First-principles data

crystal & space group & system & functional & remark & result \\
\hline
Mg$_2$VN$_3$ & Cmc2$_1$ & missing N atom (Va$_{\mathrm{N}}$), Wyckoff site 8b, x = 0.15, y = 0.18, z = 0.58 & r2SCAN with HSE06 band edges & further charges may be stable & ZPL (e⁻ capture at q = +2) 2.07 eV; reorganization energy for electron capture by the q = +2 defect 0.46 eV; mean phonon energy ħω for electron capture at q = +2 59 meV; Huang–Rhys factor (lower bound) for electron capture in the +2 charge state 7.7; classical ΔE$_b$ for nonradiative electron capture at charge +2 1.42 eV; peak emission energy E$_{em}$ for electron capture at charge +2 (if radiative) 1.61 eV \\
Rb$_2$Na$_3$ReO$_6$ & C2/m & H interstitial (H$_{\mathrm{i}}$) & r2SCAN with HSE06 band edges & further charges may be stable & zero-phonon line energy E$_{ZPL}$ for capture of a hole by the defect with charge 0 2.14 eV; relaxation energy for hole capture in charge state 0 1.01 eV; mean phonon energy E$_{ph}$ for capture of a hole by the 0 charge state 73 meV; lower-bound estimate of the Huang–Rhys parameter S for hole trapping in charge state 0 13.9; classical hole capture barrier (q = 0) 0.31 eV; PL peak position for radiative hole capture by the 0 charge state 1.12 eV \\
CaZrV$_2$O$_8$ & I-4m2 & Li-on-Ca substitution (Li$_{\mathrm{Ca}}$) & r2SCAN with HSE06 band edges & - & ZPL (e⁻ capture at q = 0) 3.18 eV; reorganization energy for electron capture by the q = 0 defect 0.80 eV; mean phonon energy ħω for electron capture at q = 0 75 meV; Huang–Rhys factor (lower bound) for electron capture in the 0 charge state 10.6; classical ΔE$_b$ for nonradiative electron capture at charge 0 1.77 eV; peak emission energy E$_{em}$ for electron capture at charge 0 (if radiative) 2.38 eV \\
ZnO & P6$_3$mc & missing O atom (VO), Wyckoff site 2b, x = 1/3, y = 2/3, z = 0.29 & r2SCAN with HSE06 band edges & further charges may be stable & ZPL (e⁻ capture at q = +1) 1.23 eV; reorganization energy for electron capture by the q = +1 defect 0.91 eV; mean phonon energy ħω for electron capture at q = +1 30 meV; Huang–Rhys factor (lower bound) for electron capture in the +1 charge state 30.3; classical ΔE$_b$ for nonradiative electron capture at charge +1 0.03 eV \\
wolframite-type GaTaO$_4$ & - & N-on-O substitution (NO), 4g site at (0.27, 0.39, 0.42) & DFT-HSE06 & - & ZPL (e⁻ capture at q = 0) 2.93 eV; reorganization energy for electron capture by the q = 0 defect 1.30 eV; mean phonon energy ħω for electron capture at q = 0 60 meV; Huang–Rhys factor (lower bound) for electron capture in the 0 charge state 21.7; classical ΔE$_b$ for nonradiative electron capture at charge 0 0.51 eV; peak emission energy E$_{em}$ for electron capture at charge 0 (if radiative) 1.63 eV \\
SrAu2O4 & I41/a & interstitial Sr & r2SCAN with HSE06 band edges & further charges may be stable & zero-phonon line energy E$_{ZPL}$ for capture of a hole by the defect with charge +1 2.27 eV; relaxation energy for hole capture in charge state +1 0.58 eV; mean phonon energy E$_{ph}$ for capture of a hole by the +1 charge state 47 meV; classical hole capture barrier (q = +1) 1.22 eV; PL peak position for radiative hole capture by the +1 charge state 1.68 eV; PL band width W(300 K) for hole capture by the +1 state 0.46 eV \\
Zn$_3$GaAlSe$_6$ & R3 & N-on-Se substitution (NSe), Wyckoff site 9b, x = 0.0, y = 0.34, z = 0.13 & r2SCAN with HSE06 band edges & further charges may be stable & ZPL (e⁻ capture at q = 0) 2.08 eV; reorganization energy for electron capture by the q = 0 defect 0.49 eV; mean phonon energy ħω for electron capture at q = 0 23 meV; Huang–Rhys factor (lower bound) for electron capture in the 0 charge state 21.6; classical ΔE$_b$ for nonradiative electron capture at charge 0 1.29 eV; peak emission energy E$_{em}$ for electron capture at charge 0 (if radiative) 1.59 eV \\
ScAl$_3$C$_3$ & P6$_3$/mmc & C self-interstitial (C$_{\mathrm{i}}$) & r2SCAN with HSE06 band edges & - & zero-phonon line energy E$_{ZPL}$ for capture of a hole by the defect with charge +3 0.45 eV; relaxation energy for hole capture in charge state +3 0.30 eV; mean phonon energy E$_{ph}$ for capture of a hole by the +3 charge state 61 meV; lower-bound estimate of the Huang–Rhys parameter S for hole trapping in charge state +3 5.0; classical hole capture barrier (q = +3) 0.02 eV \\